First-principles data

crystal	space group	system	functional	remark	result
TaNb5	C2/m, no. 12	-	DFT-r2SCAN	-	⟨d⟩ from the Ta site to its 8 NNs 2.868 Å
Ga4SrS7	Pmn21, no. 31	-	DFT-r2SCAN	-	specific heat at constant volume at 298 K 0.453 J/g·K
PtPd5Y6	Cmmm, no. 65	-	DFT-r2SCAN	-	atomic volume 21.4 Å³/atom
ZnAlBS4	I-4	-	AFQMC on cohesion (against r²SCAN)	-	AFQMC correction to the cohesive energy 0.04 eV/atom
Rb2Sc2ZrS6	C2/m	-	r²SCAN+rVV10	-	electron effective mass along [010] 0.60 m0; conduction-band effective mass at 2° from the a axis 0.67 m0; electron effective mass along a direction 2° from the reciprocal axis c* 1.8 m0
MgSiP2	Pna21, no. 33	at 600 kelvin	DFT-r2SCAN	-	frequency at 50% cumulative lattice thermal conductivity for 100 nm grains 89 cm⁻¹; frequency at 90% cumulative lattice thermal conductivity for 100 nm grains 231 cm⁻¹
nitronium nitrate (N2O5)	-	-	r²SCAN+rVV10	-	VB1–VB2 splitting 0.00 eV
PdCs2Br3F	Amm2, no. 38	-	r²SCAN+rVV10	-	effective mass of holes in the a direction 2.5 m0; mh* along b 24 m0; hole eff. mass (c direction) 24 m0
Ga3AlSb4	P-43m	Al vacancy, in the growth that favours it most	r²SCAN+rVV10 with HSE06 band edges	further charges may be stable	formation energy (EF = Eg/2) 1.82 eV
V10SrO15	Cmce, no. 64	-	r²SCAN+U	-	rigidity modulus 84.9 GPa; Young's modulus (Y) 219 GPa; Poisson's coefficient ν 0.29; theoretical density 5.00 g/cm3; B 172 GPa; universal elastic anisotropy index 0.15
C15H13Br3N2O3	P-1, no. 2	-	r²SCAN+rVV10	-	per-atom electron population of the occupied N(2p) states 3.3; occupied N 2p band center relative to the valence band maximum -5.69 eV; per-atom electron population of the occupied Br(4p) states 5.0; occupied Br 4p band center relative to the valence band maximum -2.67 eV
Pd2Ti	I4/mmm, no. 139	-	r²SCAN+D3(BJ)-ATM	-	E_f -0.65 eV/atom
IrLa2LiO6 (011)	P21/c, no. 14	top layer O, then La and, on the other side, top layer 2 Li, then O	DFT-r2SCAN	-	surface energy averaged over both terminations 0.98 J/m²; mean tensile surface stress averaged over in-plane directions 0.0 N/m
Ac2MgO4	I4/mmm, no. 139	-	DFT-HSE06	-	wavenumber of the lowest-lying optical phonon at the Brillouin zone centre (negative if imaginary) 61.22 cm⁻¹
KMn(SeO4)2	P-1	-	DFT-r2SCAN	-	highest lattice vibrational frequency 968 cm⁻¹; highest Γ-point LO phonon wavenumber 968 cm⁻¹; average phonon frequency ⟨ω⟩ 381 cm⁻¹; θD (from mean phonon frequency) 731 K; widest gap in the phonon density of states 175 cm⁻¹; zero-point energy (ZPE) 70.9 meV/atom
Hf2BSb	P63/mmc, no. 194	-	DFT-r2SCAN	-	EFG asymmetry (Sb) 0.00; absolute value of eQV_zz/h at the antimony nucleus 301 MHz; highest ν_NQR(Sb) 90.4 MHz
9R-RuBaO3	-	neutral O-site vacancy, O-rich	DFT-r2SCAN	-	formation energy 3.30 eV
HgAg2SiTeSe3	Cm, no. 8	-	r²SCAN+rVV10	-	atomic volume 26.4 Å³/atom
NbZrBi3O9	P21, no. 4	-	DFT-r2SCAN	-	E_f -2.25 eV/atom
W18FeS35	P3m1, no. 156	-	r²SCAN+rVV10	the magnetic order is undecided	magnetic moment 0.07 Bohr magnetons per atom
CoSi2(110)/HfS2 monolayer junction	-	-	r²SCAN+rVV10 with HSE06 band edges	this method failed a lab check: a barrier's change between two contacts, against spectra	barrier height ΦBn 0.360 eV; barrier height ΦBp 1.69 eV
LaAs2P	Pm, no. 6	-	r²SCAN with spin–orbit coupling	The undoped crystal's own electrons and holes change the coefficient by 10 μV/K or more up to 10¹⁹ per cm³ at 300 K, up to 10²⁰ at 600 K and up to 10²¹ at 900 K, and the second set's often at heavier doping and lower temperature too. Those values, of which some even have their sign reversed, hang on the overlap, and on giving electrons and holes the same relaxation time. r2SCAN can close a real gap. HSE06 gives these bands no gap	Seebeck coefficient S of the undoped material at 300 K along the principal axis of lowest conductivity 170 μV K⁻¹; Seebeck coefficient S of the undoped material at 600 K along the principal axis of lowest conductivity 140 μV K⁻¹; Seebeck coefficient S of the undoped material at 900 K along the principal axis of lowest conductivity 114 μV K⁻¹
BiZrSc	P4/nmm, no. 129	-	DFT-r2SCAN	-	E_f -0.58 eV/atom
Ge3Sb2O9	P63/m, no. 176	electrons	r²SCAN with spin–orbit coupling	-	thermopower at 600 K for a doping level of 1e+18 cm⁻³ -667 μV K⁻¹; thermopower at 600 K for a doping level of 1e+19 cm⁻³ -468 μV K⁻¹; thermopower at 600 K for a doping level of 1e+20 cm⁻³ -272 μV K⁻¹; thermopower at 600 K for a doping level of 1e+21 cm⁻³ -91 μV K⁻¹